With r2SCAN+D3(BJ)-ATM, we obtain for monoclinic WMo2ReSe8 in #6 a unit cell volume of 249.6 Å³ and a number of formula units Z of 1.

With r2SCAN+rVV10, we obtain for orthorhombic Cs2OsBrClF4 in #42 a unit cell volume (36 atoms) of 824.0 Å³.

With DFT (r2SCAN), we obtain for cubic LaMn in #221 a unit cell volume (Z = 1) of 55.02 Å³.

With SevenNet-0 (machine-learned potential), we obtain for Cs2SrSn2Se4 in C2/m a unit cell volume of 659.6 Å³ and a number of atoms in the cell of 18.

Calculations on tetragonal Sr2PH in #123 with DFT (PBEsol) yield a unit cell volume of 96.57 Å³ and a number of atoms in the cell of 4.

With MACE-MPA-0 (machine-learned potential), we obtain for monoclinic Mg2Cu2HfSiO8 in #12 a unit cell volume of 302.2 Å³ and a number of atoms in the cell of 28.

With rev-vdW-DF2, we obtain for NaCl-type CaTe a unit cell volume of 254.6 Å³, a number of formula units Z of 4 and a volume per atom of 31.83 Å³.

Calculations on monoclinic TlAg2SrCl8 in #10 with r2SCAN+rVV10 yield a unit cell volume of 319.0 Å³ and a number of atoms in the cell of 12.